Calculated properties

trigonal Ti2PtS2Se4 (P3m1)
functional: rev-vdW-DF2
unit cell volume: 185.6 Å³
number of atoms in the cell: 9
volume per atom: 20.62 Å³

tetragonal RuCo2PtSi8 (P4/mmm)
functional: MACE-MPA-0 (machine-learned potential)
unit cell volume: 170.8 Å³
number of atoms in the cell: 12

MoCu3 (Pmm2)
functional: PET-OMAD-S (machine-learned potential)
unit cell volume (4 atoms): 50.07 Å³

BaRa2Sc3Si3H3 (R3)
functional: PET-MAD-S 1.6 (machine-learned potential)
unit cell volume (hexagonal axes): 927.0 Å³
number of atoms in the cell: 36

monoclinic SrBeUN3 (P2_1/m)
functional: DFT-r2SCAN
unit cell volume (Z = 2): 174.0 Å³

orthorhombic CsKMgBr2Cl2 (Pmc2_1)
functional: DFT-r2SCAN
unit cell volume (Z = 4): 884.5 Å³

HfZrNbN3 (Imm2)
functional: DFT-PBEsol
unit cell volume: 134.5 Å³
number of formula units Z: 2

layered perovskite Ca3Ti2O7
functional: HSEsol
unit cell volume: 554.9 Å³
number of atoms in the cell: 48
volume per atom: 11.56 Å³

Ta3TiSi4 (Pm-3m)
functional: PET-OMat-S (machine-learned potential)
unit cell volume (8 atoms): 135.8 Å³

monoclinic RbNiSO4 (P2_1)
functional: PBE+U
unit cell volume (Z = 2): 237.0 Å³

cubic Tl2CoPdCl6 (Fm-3m)
functional: r²SCAN+U
unit cell volume (Z = 4): 961.6 Å³

rhombohedral Pb4S3Se (R-3m)
functional: optB88-vdW
unit cell volume (hexagonal axes): 679.7 Å³
number of atoms in the cell: 24

cubic ScAuZnAl (F-43m)
functional: SCAN
unit cell volume: 264.5 Å³
number of formula units Z: 4
volume per atom: 16.53 Å³

rhombohedral Pt4Ge4Te3S (R3)
functional: r²SCAN+SOC
unit cell volume (hexagonal axes): 718.2 Å³
number of formula units Z: 3
volume per atom: 19.95 Å³

monoclinic rhodium silicide (RhSi) (P2_1/c)
functional: r²SCAN+SOC
unit cell volume: 105.5 Å³
number of formula units Z: 4

monoclinic AlGa3PAsSb2 (Pm)
functional: r²SCAN+D4
unit cell volume: 198.4 Å³
number of formula units Z: 1

tetragonal Rh5InAl4 (P4/mmm)
functional: DFT-r2SCAN
unit cell volume (10 atoms): 138.7 Å³
volume per atom: 13.87 Å³

orthorhombic Nb6AlGa (Amm2)
functional: DFT-r2SCAN
unit cell volume: 276.6 Å³
number of formula units Z: 2
volume per atom: 17.29 Å³

tetragonal LaCoGa5 (P4/mmm)
functional: vdW-DF2
unit cell volume: 150.9 Å³
number of formula units Z: 1

tetragonal sodium tetrafluoroaurate (NaAuF4) (P4/mbm)
functional: DFT-r2SCAN
unit cell volume (Z = 2): 167.5 Å³

trigonal GaYP2 (P3m1)
functional: DFT-r2SCAN
unit cell volume (4 atoms): 103.3 Å³

orthorhombic Sr3Ga3Ge2 (Cmcm)
functional: DFT-r2SCAN
unit cell volume: 841.3 Å³
number of atoms in the cell: 32

rhombohedral NiAu4Sn10 (R-3m)
functional: MACE-MPA-0 (machine-learned potential)
unit cell volume (hexagonal axes): 1136 Å³
number of atoms in the cell: 45
volume per atom: 25.25 Å³

hexagonal gallium selenide (GaSe) (P-6m2)
functional: r²SCAN+rVV10
unit cell volume (Z = 4): 196.2 Å³